{"formula": "BaEr2CuO5", "sg": "Pnma", "xc": "r2SCAN meta-GGA", "electron effective mass along b [m0]": 6.6, "m_e*[100] [m0]": 15}
{"formula": "FeHfCl6", "sg": "C2/c", "xc": "r2SCAN+U+rVV10", "electron effective mass along b [m0]": 4.5, "m_e*[100] [m0]": 5.8}